## In2SbAs [I-42d, tetragonal]
r²SCAN+rVV10, harmonic results
ratio of the lowest phonon gap's upper edge to its lower (1 if there is no gap) by r2SCAN: 1.1
zero-point energy by r2SCAN: 24.5 meV per atom
vibrational entropy at 298 K by r2SCAN: 164.4 J/(mol K)

## MgAl28O42 [P3, trigonal]
r²SCAN, harmonic results
ratio of the lowest phonon gap's upper edge to its lower (1 if there is no gap) by r2SCAN: 1
zero-point energy by r2SCAN: 91.4 meV per atom
vibrational entropy at 298 K by r2SCAN: 767 J/(mol K)

## LaHBr2 [P63/mmc, hexagonal]
r²SCAN+rVV10, harmonic results
ratio of the lowest phonon gap's upper edge to its lower (1 if there is no gap) by r2SCAN: 3.68
zero-point energy by r2SCAN: 60.0 meV per atom
vibrational entropy at 298 K by r2SCAN: 128.8 J/(mol K)

## MgBeSn2P4 [I-4, tetragonal]
r²SCAN, harmonic results
ratio of the lowest phonon gap's upper edge to its lower (1 if there is no gap) by r2SCAN: 1.03
zero-point energy by r2SCAN: 49.2 meV per atom
vibrational entropy at 298 K by r2SCAN: 201.6 J/(mol K)

## YScSe3 [Pnma, orthorhombic]
r²SCAN, harmonic results
ratio of the lowest phonon gap's upper edge to its lower (1 if there is no gap) by r2SCAN: 1
zero-point energy by r2SCAN: 27.6 meV per atom
vibrational entropy at 298 K by r2SCAN: 183.5 J/(mol K)

## HgGaSbTe [R3m, rhombohedral], element: Hg
r²SCAN, harmonic results
ratio of the lowest phonon gap's upper edge to its lower (1 if there is no gap) by r2SCAN: 1.05
zero-point energy by r2SCAN: 20.8 meV per atom
vibrational entropy at 298 K by r2SCAN: 184.4 J/(mol K)
mean frequency of Hg's vibrations by r2SCAN: 61 cm⁻¹
mean force constant of Hg by r2SCAN: 68 N/m
root-mean-square displacement of Hg along one axis at 0 K by r2SCAN: 0.0471 Å

## Sr2AlGe3 [P3m1, trigonal]
r²SCAN, harmonic results
ratio of the lowest phonon gap's upper edge to its lower (1 if there is no gap) by r2SCAN: 1.09
zero-point energy by r2SCAN: 27.7 meV per atom
vibrational entropy at 298 K by r2SCAN: 225.6 J/(mol K)

## LaHfSbO6 [P312]
r²SCAN, harmonic results
ratio of the lowest phonon gap's upper edge to its lower (1 if there is no gap) by r2SCAN: 1.06
zero-point energy by r2SCAN: 64.5 meV per atom
vibrational entropy at 298 K by r2SCAN: 189.0 J/(mol K)

## Ba2Sc2O5 [Ima2]
r²SCAN, harmonic results
ratio of the lowest phonon gap's upper edge to its lower (1 if there is no gap) by r2SCAN: 1.02
zero-point energy by r2SCAN: 53.0 meV per atom
vibrational entropy at 298 K by r2SCAN: 217.8 J/(mol K)